Computed values

Ba₃Sb₂P₄ (Cc); r²SCAN; cell volume (Z = 4): 1120 Å³; volume per atom: 31.10 Å³
Sn₆Hf₅PtS₂₄ (P3̄1m); rev-vdW-DF2; unit cell volume: 812.2 Å³; number of atoms in the cell: 36
Nb₃Ti₃C₄ (P3m1); r²SCAN; volume of the conventional unit cell: 128.3 Å³; number of formula units Z: 1
PdIrO₂ (R3̄m); vdW-DF-cx; unit cell volume (hexagonal axes, 12 atoms): 150.2 Å³; volume per atom: 12.52 Å³
BiSbTe₃ (Cm); PBE+D3(BJ); conventional cell volume (20 atoms): 635.1 Å³; volume per atom: 31.76 Å³
HgMgLi₂F₆ (R3); GGA-PBEsol; unit cell volume (hexagonal axes): 336.7 Å³; number of formula units Z: 3
GaCa₂SbO₆ (C2/m); Hartree-Fock+SOC; volume of the unit cell (20 atoms): 228.5 Å³; volume per atom: 11.43 Å³
vacancy-ordered double perovskite SnCs₂I₆; GGA-PBE; unit cell volume: 1747 Å³; number of formula units Z: 4
GaAsSiSe (P3m1); r2SCAN+rVV10; cell volume (Z = 1): 95.46 Å³; volume per atom: 23.86 Å³
Al₃YN₄ (R3̄m); GGA-PBE; cell volume (hexagonal axes, Z = 3): 240.5 Å³
BiMnAs₂O₈ (I4̄m2); r2SCAN+U; unit cell volume (24 atoms): 305.0 Å³
hercynite (Al₂FeO₄); PBE0; conventional cell volume (56 atoms): 539.3 Å³
HfLi₂N₂ (P3̄m1); r2SCANh; unit cell volume: 49.20 Å³; number of formula units Z: 1
scheelite-type ScVO4 (I41/a); r2SCAN+rVV10; volume of the conventional unit cell: 247.4 Å³; number of formula units Z: 4
K3NdTb2Te6 (C2/m); r2SCAN+rVV10; conventional cell volume (24 atoms): 855.6 Å³
LiTlOsCl6 (P-31c); r2SCAN+rVV10; volume of the conventional unit cell (18 atoms): 471.4 Å³; volume per atom: 26.19 Å³
NbTi₂ZrN₄ (R3m); r²SCAN; volume of the conventional unit cell (hexagonal axes, 24 atoms): 251.1 Å³
Al5P4As (I-4); GGA-PBE; volume of the unit cell: 427.1 Å³; number of formula units Z: 2
In₂CdS₄ (I4̄); PET-OMAD-S (machine-learned potential); volume of the unit cell (Z = 2): 354.1 Å³
RbNaLi6Si8O20 (P1); r2SCAN+rVV10; unit cell volume (36 atoms): 469.4 Å³
Nb₃Te₅Se (Cm); r2SCAN+D3(BJ)-ATM; unit-cell volume (18 atoms): 478.1 Å³
GaInZn₄O₇ (P6₃/mmc); PET-OMat-S (machine-learned potential); volume of the conventional unit cell: 320.4 Å³; number of atoms in the cell: 26
NbLaSe₄ (P4̄m2); GGA-PBEsol; unit cell volume: 149.8 Å³; number of atoms in the cell: 6
Ga2AlP3 (Cm); MACE-MPA-0 (machine-learned potential); cell volume (24 atoms): 503.1 Å³